4H-carborundum (space group P6$_{3}$mc), Al$_{\mathrm{Si}}$–C$_{\mathrm{i}}$ center
functional: r²SCAN
binding energy (positive if they attract) (Al_Si(-1) + C_i(+2) → Al_Si–C_i(+1)): 1.33 eV
binding energy (positive if they attract) (Al_Si(-1) + C_i(+1) → Al_Si–C_i(0)): 0.80 eV
binding energy (positive if they attract) (Al_Si(-1) + C_i(0) → Al_Si–C_i(-1)): 0.29 eV
binding energy (positive if they attract) (Al_Si(-1) + C_i(-1) → Al_Si–C_i(-2)): -0.19 eV

monoclinic HfO2 (space group P21/c), C on O's site next to interstitial H
functional: r²SCAN
binding energy (positive if they attract) (C_O(+2) + H_i(+1) → C_O–H_i(+3)): 0.93 eV
binding energy (positive if they attract) (C_O(0) + H_i(+1) → C_O–H_i(+1)): 1.79 eV
binding energy (positive if they attract) (C_O(-2) + H_i(+1) → C_O–H_i(-1)): 1.90 eV
binding energy (positive if they attract) (C_O(-2) + H_i(-1) → C_O–H_i(-3)): -0.18 eV